Calculated properties

Compound & Symmetry & Functional & Result \\
\hline
Cd3Zn3S5Se & Pmm2 & PET-MAD-S 1.6 (machine-learned potential) & volume of the unit cell 224.2 Å³; number of formula units Z 1 \\
zinc-blende aluminum nitride & - & r²SCAN & volume of the unit cell (Z = 4) 83.44 Å³; volume per atom 10.43 Å³ \\
TaW2 & Fd-3m & GGA-PBEsol & volume of the unit cell 408.5 Å³; number of atoms in the cell 24 \\
Li$_{2}$MgSnTe$_{4}$ & I-4 & r²SCAN & volume of the unit cell 528.2 Å³; number of formula units Z 2; volume per atom 33.01 Å³ \\
Eu4ClF7 & P-43m & SevenNet-l3i5 (machine-learned potential) & volume of the unit cell 220.0 Å³; number of atoms in the cell 12; volume per atom 18.33 Å³ \\
In$_{2}$GaAlAs$_{4}$ & Cm & PBE+D3 & volume of the unit cell 420.1 Å³; number of formula units Z 2 \\
LaIrAl$_{5}$ & P4/mmm & GGA-PBEsol & volume of the unit cell 133.3 Å³; number of atoms in the cell 7 \\
ordered CaSe$_{0.5}$S$_{0.5}$ & R-3m & r²SCAN & volume of the unit cell (hexagonal axes, 12 atoms) 294.5 Å³ \\
Al$_{6}$P$_{2}$As$_{3}$Sb & Cm & GFN1-xTB (tight binding) & volume of the unit cell 528.5 Å³; number of formula units Z 2 \\
Co$_{2}$Ni$_{7}$ & P-31m & OFR2 & volume of the unit cell 93.41 Å³; number of formula units Z 1; volume per atom 10.38 Å³ \\
Rb$_{3}$NaAg$_{2}$Bi$_{2}$ & Pm & r²SCAN+rVV10 & volume of the unit cell 286.2 Å³; number of formula units Z 1 \\
In2Al4As5P & P3m1 & PET-MAD-S 1.6 (machine-learned potential) & volume of the unit cell (Z = 1) 291.1 Å³ \\
CaBe7Sn8Sb16 & I-4 & HSEsol & volume of the unit cell (64 atoms) 1820 Å³ \\
LiAgPb2Te2F2 & P-4m2 & r²SCAN & volume of the unit cell 178.9 Å³; number of formula units Z 1 \\
HfNb$_{2}$Te$_{2}$ & P4/mmm & r²SCAN+rVV10 & volume of the unit cell (Z = 2) 232.4 Å³ \\
SrCoGaO6 & P-31c & PET-OMat-S (machine-learned potential) & volume of the unit cell (18 atoms) 239.8 Å³ \\
palladium ditelluride & Pa-3 & rVV10 & volume of the unit cell 310.3 Å³; number of atoms in the cell 12 \\
RuCrCoSi & F-43m & GGA-PBEsol & volume of the unit cell 188.0 Å³; number of atoms in the cell 16 \\
CaAs$_{2}$P & P-1 & r²SCAN & volume of the unit cell (Z = 2) 179.4 Å³; volume per atom 22.42 Å³ \\
YGaSe$_{2}$ & R-3m & LDA & volume of the unit cell (hexagonal axes, 12 atoms) 290.9 Å³ \\
Hg$_{3}$Mg$_{5}$S$_{7}$Se & P3m1 & r²SCAN & volume of the unit cell 389.1 Å³; number of formula units Z 1 \\
Cd$_{2}$HfZrN$_{4}$ & Cmmm & PET-OMAD-S (machine-learned potential) & volume of the unit cell 194.9 Å³; number of formula units Z 2 \\
SrCu$_{2}$O$_{3}$ & Pmmn & GGA-PBEsol & volume of the unit cell (12 atoms) 156.9 Å³ \\
SrPt2As2 & P21/c & r²SCAN+rVV10 & volume of the unit cell 394.8 Å³; number of atoms in the cell 20; volume per atom 19.74 Å³ \\
MgS$_{2}$O$_{6}$ & R-3 & GGA-PBE & volume of the unit cell (hexagonal axes) 378.5 Å³; number of formula units Z 3 \\
Cs$_{2}$LiIrCl$_{6}$ & Fm-3m & HSE12s & volume of the unit cell (Z = 4) 1043 Å³ \\
K2PuCl6 & C2/m & PET-OMat-S (machine-learned potential) & volume of the unit cell (Z = 2) 610.3 Å³ \\
TiPdSi & P-62m & GGA-PBEsol & volume of the unit cell 130.5 Å³; number of atoms in the cell 9 \\
K$_{3}$BiS$_{4}$ & Cmc2$_{1}$ & GGA-PBE & volume of the unit cell (32 atoms) 996.1 Å³ \\
orthorhombic calcium metatantalate & - & LDA & volume of the unit cell (36 atoms) 429.1 Å³ \\
chalcopyrite ZnGeSb2 & I-42d & GGA-PBEsol & volume of the unit cell 449.2 Å³; number of formula units Z 4 \\
PbSiC$_{2}$ & P3m1 & r²SCAN & volume of the unit cell 56.28 Å³; number of atoms in the cell 4; volume per atom 14.07 Å³ \\